## Fm-3m CaO(100) on F-43m YPtSb(100)
r²SCAN+rVV10 results
W_sep: 0.693 J/m2
minimum distance across the interface d_min: 2.21 Å
interfacial dipole shift: -1.39 eV